Formula & Symmetry & Case & Functional & Remark & Result & measured \\
\hline
orthorhombic Be$_{2}$PN$_{3}$ & Cmc2$_{1}$ & - & r²SCAN & - & Debye sound velocity 8.53 km/s; maximum sound velocity over all directions 13.48 km/s; minimum sound velocity over all directions 7.15 km/s; polycrystalline acoustic impedance 39.8 MRayl; amorphous limit of the lattice thermal conductivity at 300 K from the Cahill model 1.88 W/m-K & - \\
monoclinic ZnSiPSb & Cc & (001) plane strained biaxially by +1.5%, remaining dimensions unchanged & r²SCAN & - & mean NN distance 2.394 Å; shortest Si–X distance (X in the first shell) 2.298 Å; largest Si–ligand distance in the first coordination shell 2.598 Å & - \\
cubic CaYIr(110) & F$\bar{4}$3m & d$_{slab}$ = 7.1 Å & r²SCAN & doubtful: the gap is so narrow that the bands may be crossed or inverted & calculated bandgap 0.11 eV & - \\
BaSrAuP & F-43m & holes & r²SCAN with spin–orbit coupling & The undoped crystal's own electrons and holes change the coefficient by 10 μV/K or more up to 10¹⁹ per cm³ at 900 K, and the second set's often at heavier doping and lower temperature too. Those values hang on the gap, and on giving electrons and holes the same relaxation time. r2SCAN usually makes a gap too narrow. HSE06 gives these bands a gap of 0.91 eV & maximum power factor divided by relaxation time at 300 K 40 ×10¹⁰ W/(m K² s); maximum power factor divided by relaxation time at 600 K 100 ×10¹⁰ W/(m K² s); maximum power factor divided by relaxation time at 900 K 150 ×10¹⁰ W/(m K² s) & - \\
monoclinic ordered NiGe$_{0.5}$Si$_{0.5}$(10$\bar{1}$) & P2$_{1}$/m & spin-paired calculation & r²SCAN+rVV10 & - & surface energy per unit area 1.94 J/m² & - \\
ScNi3Zn9 & C2/m & - & r²SCAN & - & shortest Ni–Zn bond length 2.42 Å; shortest Sc–Zn bond length 2.89 Å & - \\
monoclinic Mn$_{2}$AuI$_{8}$ & C2/m & - & HSE06 & - & calculated energy gap for one spin direction 1.47 eV & - \\
monoclinic Na$_{3}$PrTm$_{2}$S$_{6}$ & C2/m & - & r²SCAN & - & shortest Tm–S bond length 2.72 Å; shortest Na–S bond length 2.84 Å; shortest Pr–S bond length 2.84 Å & - \\
hexagonal Mg$_{2}$Co$_{3}$O$_{8}$ & P6$_{3}$mc & - & r²SCAN+U & - & V$_{zz}$(Co) -12.6 ×10²¹ V/m²; electric field gradient asymmetry η at the cobalt nucleus 0.03; magnitude of C$_{Q}$(Co) 128 MHz; highest nuclear quadrupole resonance frequency of cobalt 27.5 MHz & - \\
Ga3AlSbAs3 & Pmm2 & - & vdW-DF3-opt1 & doubtful: the gap is so narrow that the bands may be inverted & effective mass of electrons 0.02 mₑ & - \\
monoclinic RhCu$_{2}$Ag$_{2}$ & C2/m & - & MACE-MPA-0 (machine-learned potential) & - & formation energy from the elements 0.16 eV/atom & - \\
monoclinic La$_{2}$CuMnO$_{6}$ & C2/m & - & r²SCAN+U & - & energy above the convex hull 0.0 meV atom⁻¹; density 6.93 g cm⁻³ & - \\
Mg2P2Se6 & R-3 & P vacancy, in the growth that favours it most & r²SCAN+rVV10 with HSE06 band edges & - & formation energy for E$_{F}$ in the middle of the band gap 2.01 eV & - \\
YPSe4 & P-1 & - & r²SCAN+rVV10 and r²SCAN & - & electron Fröhlich coupling constant 1.00; polaronic binding energy of a conduction electron 25 meV; polaron mass for electrons 0.83 mₑ; ⟨ħω_LO⟩ 25 meV & - \\
orthorhombic PbAl$_{2}$S$_{4}$ & Cccm & at T = 300 K & r²SCAN & - & v$_{median}$ of heat carriers along the axis of smallest κ 1.0 km/s; median lifetime of the phonons responsible for heat conduction along the hardest heat-flow direction 1.7 ps & - \\
Cs4RbK3Cl8 & R-3m & - & r²SCAN+rVV10 & - & magnitude of C$_{Q}$(K) 0.920 MHz; highest nuclear quadrupole resonance frequency of potassium 0.471 MHz & - \\
orthorhombic CuZn$_{2}$ & Cmcm & - & r²SCAN & - & formation energy from the elements -0.08 eV/atom & CuZn2 (phase not stated): formation enthalpy -10.413 kcal/mol \\
Ac2GeF8 & C2 & - & r²SCAN shifted to the HSE06 gap & - & real part of the refractive index at 589 nm with the electric field 38° off the a axis 1.65; refractive index n along [010] at λ = 589 nm 1.65; refractive index at 589 nm at 16° to the c axis 1.67 & - \\
YSc2TlN & P4/mmm, No. 123 & - & r²SCAN & - & density 6.86 g cm⁻³; energy of cohesion 4.95 eV/atom; density of states at the Fermi energy 0.459 per eV per atom & - \\
tusionite (MnSn(BO$_{3}$)$_{2}$) & - & at T = 300 K & r²SCAN+U & - & median MFP of heat-carrying phonons 50 nm; median group velocity of heat-carrying phonons 3.6 km/s; median lifetime of heat-carrying phonons 11 ps & - \\
hexagonal YPd$_{2}$Zn$_{3}$ & P6/mmm & - & r²SCAN & - & 4d-projected local density of states at the Fermi level per eV per yttrium atom 1.19; 4d-projected local density of states at the Fermi level per eV per palladium atom 0.16; 3d-projected local density of states at the Fermi level per eV per zinc atom 0.012 & - \\
MgN2Cl2 & C2/m & - & r²SCAN+rVV10 & - & average volume per atom 21.1 Å³/atom & - \\
orthorhombic Hf$_{2}$PtZn & Amm2 & - & r²SCAN & - & ε′(633 nm) 0.21; imaginary part of the relative permittivity at 633 nm 22 & - \\
monoclinic HgCd$_{5}$O$_{6}$ & C2/m & neutral cadmium vacancy (VCd), cadmium-rich environment, lattice site 2d at (x, y, z) = (0, 0.5, 0.5) & r²SCAN & - & E$_{f}$ 4.07 eV & - \\